First-principles data

| Formula | Symmetry | Theory | Remark | Result |
|---|---|---|---|---|
| orthorhombic Ni4P2O9 | Pnma, No. 62 | PBEsol+SOC | another spin order may be lower | net magnetic moment 7.72 μB/formula unit |
| tetragonal Zn2HgMg2Se5 | I-4m2, No. 119 | r²SCAN+rVV10 | - | net magnetic moment 0.00 μB per formula unit |